Simulation summary

Q: What does RPA@r²SCAN give for orthorhombic B₄ScY (space group Pmmm) (superlattice with a 1 + 1 repeat)?
A: The heat of formation is -0.74 eV atom⁻¹.

Task: estimate the r²SCAN+rVV10 result for cubic MgPb₃S₄ (space group Pm3̄m).
Answer: heat of formation -0.81 eV atom⁻¹

Q: What does r²SCAN+rVV10 give for AgBiBr₆Cs₂ double perovskite?
A: The heat of formation is -1.30 eV atom⁻¹.

Task: estimate the r²SCAN result for monoclinic CrLi₂O₆Os (space group P2₁/c).
Answer: heat of formation -1.78 eV atom⁻¹

Q: What does r²SCAN+U give for trigonal Ca₂O₃V (space group P3̄m1)?
A: The heat of formation is -2.90 eV atom⁻¹.

Task: estimate the r²SCAN result for tetragonal Cu₂O₄Sc (space group I4₁/a).
Answer: heat of formation -1.82 eV atom⁻¹

Q: What does r²SCAN+rVV10 give for rhombohedral Rb₃Sc₃Se₈U (space group R3̄m)?
A: The heat of formation is -1.80 eV atom⁻¹.

Q: What does r²SCAN+rVV10 give for orthorhombic Ca₂Sb₂Zn (space group Ibam)?
A: The heat of formation is -0.94 eV atom⁻¹.

Task: estimate the r²SCAN+rVV10 result for BaCuGa (space group P-1).
Answer: heat of formation -0.28 eV atom⁻¹

Q: What does r²SCAN give for ScZr2N3 (space group Immm)?
A: The heat of formation is -2.06 eV atom⁻¹.

Task: estimate the r²SCAN+U result for W4O4(PO4)5 (space group Cc).
Answer: heat of formation -2.30 eV atom⁻¹

Task: estimate the r²SCAN result for tetragonal Au₂Mg₂Sr (space group P4/mmm).
Answer: heat of formation -0.60 eV atom⁻¹

Task: estimate the r²SCAN result for monoclinic RhRuV₂ (space group C2/m).
Answer: heat of formation -0.38 eV atom⁻¹

Q: What does HSE give for orthorhombic STe₂Zn₃ (space group C222)?
A: The heat of formation is -0.51 eV atom⁻¹.

Q: What does PET-OMat-S (machine-learned potential) give for CoNi5Al9 (space group R3)?
A: The heat of formation is -0.59 eV atom⁻¹.

Q: What does r²SCAN give for tetragonal As₂GaNi₇ (space group I4/mmm)?
A: The heat of formation is -0.25 eV atom⁻¹.

Q: What does SevenNet-0 (machine-learned potential) give for tetragonal CdPbS₂ (space group P4/mmm)?
A: The heat of formation is -0.47 eV atom⁻¹.

Q: What does RPA@r²SCAN give for tetragonal MgRuSc₂ (space group P4/mmm)?
A: The heat of formation is -0.39 eV atom⁻¹.

Task: estimate the MACE-MPA-0 (machine-learned potential) result for tetragonal AlAuW₂ (space group I4/mmm).
Answer: heat of formation 0.15 eV atom⁻¹

Q: What does r²SCAN give for tetragonal Cu₆NiPt (space group P4/mmm)?
A: The heat of formation is -0.06 eV atom⁻¹.

Q: What does r²SCAN give for monoclinic CaMoO₄ (space group P2/c)?
A: The heat of formation is -2.71 eV atom⁻¹.
Experiment gives CaMoO4 (powellite, tetragonal, I41/a) a formation enthalpy of -1546 kJ/mol, or -2.6705 eV/atom (298 K).

Q: What does r²SCAN give for hexagonal FeMn₄N₂Zn (space group P6̄m2)?
A: The heat of formation is -0.28 eV atom⁻¹.

Task: estimate the r²SCAN-L result for A15 GaV₃ (remark: doubtful: it includes the strain energy of another functional's geometry).
Answer: heat of formation -0.18 eV atom⁻¹

Task: estimate the r²SCAN result for hexagonal NiPb₃Y₅ (space group P6₃/mcm).
Answer: heat of formation -0.67 eV atom⁻¹